{"formula": "SrIrAl", "sg": "Pbcm", "xc": "DFT-r2SCAN", "electric field gradient Vzz at Sr [×10²¹ V/m²]": -7.86, "Sr quadrupolar asymmetry parameter ηQ": 0.50, "unsigned quadrupole coupling constant (QCC) of Sr [MHz]": 57.9, "highest Sr NQR frequency [MHz]": 9.46, "electric field gradient Vzz at Al [×10²¹ V/m²]": -2.75, "Al quadrupolar asymmetry parameter ηQ": 0.69}
{"formula": "SrTiPt2Zn", "sg": "I-4m2", "xc": "DFT-r2SCAN", "400–700 nm absorption cross section per volume of a sphere in water in the small-particle limit [μm²/μm³]": 14, "700–1350 nm absorption cross section per volume of a sphere in water in the small-particle limit [μm²/μm³]": 6.6}
{"formula": "TiV₂Al₄", "sg": "I4/mmm", "xc": "DFT-r2SCAN", "V–V nearest-neighbor distance [angstrom]": 2.54, "Al–Al nearest-neighbor distance [angstrom]": 2.58, "minimum Ti–Al interatomic distance [angstrom]": 2.74}
{"formula": "La₂ScSn₂", "sg": "Immm", "xc": "DFT-HSE06", "atomic volume [Å³ per atom]": 30.6}
{"formula": "CaBiIrO₆", "sg": "P3̄1c", "xc": "DFT-r2SCAN", "electric field gradient Vzz at Ca [×10²¹ V/m²]": 2.05, "Ca quadrupolar asymmetry parameter ηQ": 0.04, "unsigned quadrupole coupling constant (QCC) of Ca [MHz]": 2.02, "highest Ca NQR frequency [MHz]": 0.433, "Bi quadrupolar asymmetry parameter ηQ": 0.84}
{"formula": "YAlTeO₆", "sg": "P3̄1c", "case": "electrons in the conduction band", "xc": "r2SCAN+SOC", "(PF/τ)_max (300 K) [×10¹⁰ W/(m K² s)]": 9.9, "(PF/τ)_max (600 K) [×10¹⁰ W/(m K² s)]": 22, "(PF/τ)_max (900 K) [×10¹⁰ W/(m K² s)]": 29}
{"formula": "Ag₂GeS₃", "sg": "Cmc2₁", "xc": "r2SCAN+rVV10", "formation energy from the elements [eV/atom]": -0.28, "experimental value": "formation enthalpy -198 kJ/mol (298 K, EMF)"}
{"formula": "VCoIr₆", "sg": "P4/mmm", "xc": "r2SCAN+SOC", "μ_orb of Co (spins ∥ c) [Bohr magnetons]": 0.108}
{"formula": "Y₁₇Zr₆VO₃₆", "sg": "P1", "xc": "DFT-r2SCAN", "computed Eg [eV]": 0.88}
{"formula": "Hf₄AuInN₂", "sg": "P6̄m2", "xc": "DFT-r2SCAN", "atomic volume [Å³ per atom]": 16.3}
{"formula": "Li₄HI₅", "sg": "Cm", "xc": "r2SCAN+rVV10", "E_above_hull [meV atom⁻¹]": 36, "cohesive energy per atom [eV/atom]": 2.67, "ρ [g/cm^3]": 3.53, "SOC-corrected formation energy [eV/atom]": -1.042}
{"formula": "Ba₃Au₄Sb₂", "sg": "C2/m", "xc": "r2SCAN+rVV10", "computed Eg [eV]": 0.00}